First-principles data

With r2SCAN with HSE06 band edges, we obtain for a crystalline HfWC₂ gate on a-HfO₂, with 7 O/nm² at the interface (remark: a learned potential made the glass; doubtful) a ΦBp of 3.911 eV.
With hybrid DFT (HSE06), we obtain for the Ta₆Mg₃O₁₁(0001) surface (P-3m1, #164) (Mg-terminated, with 3 O beneath, from the bulk band edges) an E_vac − E_VBM of 3.7 eV.
With DFT (r2SCAN), we obtain for Fe₃Ti₂Zr (P4/mmm, #123) a real part of the dielectric constant at a wavelength of 633 nm of 2.5 and an Im(ε) at 633 nm of 19.
Calculations on Na₃Li(SO₄)₂·6H₂O (R3c, #161) with rVV10 yield a stiffness matrix element C33 of 60.4 GPa, a stiffness matrix element C44 of 14.8 GPa and a stiffness matrix element C66 of 17.6 GPa.
With r2SCAN+U, we obtain for Fe2Ti2O7 (C2/m) a hull distance of 91 meV per atom and a crystal density of 3.92 g cm⁻³.
With r2SCAN+rVV10, we obtain for YGdCs₂S₄ (P-3m1, #164) a main component Vzz of the EFG tensor at Cs of -17.8 ×10²¹ V/m², a Cs-site field-gradient asymmetry parameter of 0.00, a magnitude of CQ(Cs) of 1.48 MHz, a Cs NQR frequency ν_NQR (highest line) of 0.317 MHz, a main component Vzz of the EFG tensor at Gd of 4.91 ×10²¹ V/m² and a Gd-site field-gradient asymmetry parameter of 0.01.
Calculations on free holes in Ga₂In₆PtO₈ (Fm-3m, #225) with HSE06 + SOC yield a peak relaxation-time-normalized power factor at room temperature of 16 ×10¹⁰ W/(m K² s), a peak relaxation-time-normalized power factor at 600 K of 18 ×10¹⁰ W/(m K² s) and a peak relaxation-time-normalized power factor at 900 K of 18 ×10¹⁰ W/(m K² s).
Calculations on Ga₃ZnMg₁₂ (P4/mmm, #123) with DFT (r2SCAN) yield an elastic modulus c11 of 73.5 GPa, an elastic modulus c12 of 34.6 GPa, an elastic modulus c13 of 33.3 GPa, an elastic modulus c33 of 74.1 GPa, an elastic modulus c44 of 31.0 GPa and an elastic modulus c66 of 30.6 GPa.
Calculations on interstitial Al in MgHgZn2S4 (I-42m) with r2SCAN, against HSE06's band edges yield a trap depth of the deepest defect level, relative to the nearest band edge of 0.91 eV.
With r2SCAN with HSE06 band edges, we obtain for a Ho substitutional on Ag in Ag$_{3}$Cu$_{3}$P$_{2}$S$_{8}$ (P1) (Wyckoff site 1a, x = 0.48, y = 0.3, z = 0.49) (remark: 4f levels left out) a double donor level (+2/+1) above Ev of 1.15 eV, a double donor level (+2/+1) below Ec of 1.19 eV, a donor level (+1/0) above Ev of 1.21 eV, a donor ionization energy (+1/0) of 1.12 eV, a transition level (0/-2) above Ev of 2.10 eV and a transition level (0/-2) below Ec of 0.23 eV.
With r2SCAN+U, we obtain for Li2CrO3 (Fddd) a shear modulus of elasticity of 87 GPa and a tensile modulus of 214 GPa.
Calculations on Pd₆FeTe (P4/mmm, #123) with DFT (r2SCAN) yield a magnetic moment per atom of 0.6 μB per atom.
With DFT (r2SCAN), we obtain for ZrKF₅ (Immm, #71) a lowest q = 0 optical phonon frequency ν_opt (minus sign if imaginary) of 30.00 cm-1, a mean clamped-ion dielectric constant of 1.868 and a polarization-averaged long-wavelength refractive index of 1.367.
With r2SCAN with HSE06 band edges, we obtain for lithium on the silicon site (Li_Si) in wurtz-stannite CdLi₂SiS₄ a no-phonon line energy for hole trapping by the defect in charge state 0 of 1.99 eV, a Franck–Condon shift for hole capture at charge 0 of 1.50 eV, a mean energy of the phonons coupled to hole capture by a centre of charge 0 of 17 meV, a lower bound on the HR factor for hole capture at charge 0 of 88.7 and a classical barrier height Eb for nonradiative h⁺ capture at q = 0 of 0.04 eV.
Calculations on SrSnTeO6 (P312) with DFT (r2SCAN) (remark: signs depend on the cell's orientation) yield a bare electronic contribution to r22 of -0.17 pm/V and a bare electronic contribution to r41 of 0.00 pm/V.
Calculations on Rh₂FeZr₃ (P4/mmm, #123) with DFT (r2SCAN) yield a mean Bader atomic volume of zirconium of 14.0 Å3, a mean Bader atomic volume of iron of 18.3 Å3 and a mean Bader atomic volume of rhodium of 21.8 Å3.
With r2SCAN+rVV10, we obtain for Sr2PBr (R-3m) a lattice thermal conductivity along the a axis at room temperature from the Boltzmann transport equation with r2SCAN of 2.88 W/(m·K), a κph(300 K) parallel to b from the Peierls–Boltzmann equation at the r²SCAN level of 2.88 W/(m·K), a phonon thermal conductivity along the c axis at room temperature from r2SCAN Boltzmann transport calculations of 1.77 W/(m·K), a Λ at κ_cum/κL = 0.5 (r2SCAN phonon BTE, 300 K) of 13.1 nm, a direction-averaged phonon thermal conductivity of the isotopically pure crystal at room temperature from the Boltzmann transport equation with r2SCAN of 2.53 W/(m·K) and a r2SCAN BTE 4ph share of heat-carrying phonon scattering at room temperature of 22.3 %.
With DFT (r2SCAN), we obtain for a crystalline CrNb gate on a-HfO₂, with 7 O/nm² at the interface (remark: a learned potential made the glass) a vacuum work function of the electrode cleaved from the insulator of 4.984 eV and an unrelaxed Wad of 3.132 J m⁻².
Calculations on AlIrHfCa (F-43m, #216) with DFT (PBEsol) yield an electron effective mass m* of 0.86 m_e.
Calculations on SnBi₂S₄ (Pnma, #62) with DFT (r2SCAN) yield a heat of formation of -0.4 eV/atom.
Calculations on La2Ir9Al16 (Immm) with DFT (r2SCAN) yield a number of 5d electrons per lanthanum atom in filled states of 2.2, a band center ε_5d − EF of occupied La states of -2.69 eV, a number of 4f electrons per lanthanum atom in filled states of 0.2, a band center ε_4f − EF of occupied La states of -1.92 eV, a number of 5d electrons per iridium atom in filled states of 8.2 and a band center ε_5d − EF of occupied Ir states of -3.29 eV.
With DFT (r2SCAN), we obtain for Ga₈Fe₄Zr (I4/mmm, #139) a number of 4d electrons per zirconium atom in filled states of 3.1, a band center ε_4d − EF of occupied Zr states of -2.33 eV, a number of 3d electrons per iron atom in filled states of 6.8, a band center ε_3d − EF of occupied Fe states of -2.47 eV, a number of 4s electrons per gallium atom in filled states of 1.0 and a band center ε_4s − EF of occupied Ga states of -7.09 eV.
Calculations on YbNaP₂O₇ (P2₁/c, #14) with DFT (r2SCAN) yield a hull distance of 4 meV per atom, a cohesive energy of 5.47 eV/atom, a crystal density of 4.09 g cm⁻³ and a formation energy with SOC of -2.780 eV/atom.
Calculations on holes in Ba2Si3O8 (P21) with r2SCAN + SOC (remark: The holes are so heavy that they may hop rather than move in bands, which the calculation assumes) yield a peak relaxation-time-normalized power factor at room temperature of 1.1 ×10¹⁰ W/(m K² s), a peak relaxation-time-normalized power factor at 600 K of 1.0 ×10¹⁰ W/(m K² s) and a peak relaxation-time-normalized power factor at 900 K of 1.0 ×10¹⁰ W/(m K² s).